Simulation summary

Calculations on AgNSr [P4_2/mmc] with PBE yield a conventional cell volume of 121.2 Å³ and a number of formula units Z of 2.
Calculations on CdHgSe2 [P3m1] with PBEsol yield a conventional cell volume of 114.7 Å³, a number of atoms in the cell of 4 and a volume per atom of 28.67 Å³.